BEEF-vdW gives SrTa2O6 (Pnma) a cell volume V (36 atoms) of 490.3 Å³.

DFT-LDA gives AgBC4N4 (P-43m) a unit cell volume (10 atoms) of 179.2 Å³.

DFT (PBEsol) predicts that ZrScCu2Si2 (zirconium scandium copper silicide) (P2_1/m) has a volume of the unit cell (12 atoms) of 182.3 Å³.

r2SCAN+rVV10 predicts that TiRu2O7 (titanium ruthenium oxide) (P4_2/mmc) has a cell volume V of 243.0 Å³ and a number of atoms in the cell of 20.

r2SCAN+rVV10 predicts that Ni(UO2)2(PO4)2·12H2O (P-1) has a cell volume V (Z = 1) of 513.0 Å³.

r2SCAN meta-GGA predicts that Pb3BiNiNb3O13 (Pc) has a unit cell volume (Z = 2) of 597.2 Å³.

DFT (PBEsol) gives TiNbN2 (titanium niobium nitride) (P4/mmm) a conventional cell volume (4 atoms) of 39.77 Å³.

PET-MAD-S 1.6 (machine-learned potential) predicts that the La-Cu-Sn compound LaCuSn (P6_3mc) (remark: doubtful: it relaxed to a cell whose proportions differ from the given one's by over 8%) has a unit cell volume of 150.5 Å³ and a number of formula units Z of 2.

r2SCAN+U+rVV10 gives CuSi2O5 (Pnma) a conventional cell volume (32 atoms) of 371.5 Å³.

DFT (PBEsol) gives Hf3ZrSe8 (hafnium zirconium selenide) (P-4m2) a unit cell volume of 277.2 Å³, a number of formula units Z of 1 and a volume per atom of 23.10 Å³.

r2SCAN+rVV10 predicts that MnIrSe4 (manganese iridium selenide) (P2/m) has a volume of the conventional unit cell (Z = 1) of 121.0 Å³.

r2SCAN meta-GGA predicts that RbK2Cu3P2 (rubidium potassium copper phosphide) (R-3m) has a cell volume V (hexagonal axes, Z = 3) of 568.0 Å³.